Rb2Ba3Si4Te4O24 in R-3 by r²SCAN+rVV10 → conventional cell volume (hexagonal axes) 1554 Å³, number of formula units Z 3
LiCdAs in P4/nmm by DFT-r2SCAN → conventional cell volume 125.7 Å³, number of atoms in the cell 6
ordered Hg0.75Zn0.25Se in I-42m by HISS → conventional cell volume (16 atoms) 433.5 Å³
NbCo2 in P63/mmc by DFT-r2SCAN (remark: doubtful) → conventional cell volume 157.1 Å³, number of atoms in the cell 12
KHgBO3 in P21/m by DFT-PBEsol → conventional cell volume 187.1 Å³, number of atoms in the cell 12
Nb3Te5Se in Cm by HSE06+D3(BJ) → conventional cell volume (Z = 2) 425.0 Å³
wurtzite AlSb by PET-MAD-S 1.6+D3(BJ) (machine-learned potential) → conventional cell volume (4 atoms) 116.3 Å³
B1 TaC by optB86b-vdW → conventional cell volume 89.12 Å³, number of atoms in the cell 8
MnFe5B3 in P-1 by DFT-r2SCAN → conventional cell volume (Z = 2) 167.2 Å³
CdZnTe2 in R3m by WC → conventional cell volume (hexagonal axes) 378.5 Å³, number of formula units Z 3
Mg5In2Ga in I4/mmm by DFT-r2SCAN → conventional cell volume 343.4 Å³, number of atoms in the cell 16, volume per atom 21.46 Å³
Sc3ZrGaSi2Te in Cmcm by r²SCAN+rVV10 → conventional cell volume (Z = 4) 641.6 Å³, volume per atom 20.05 Å³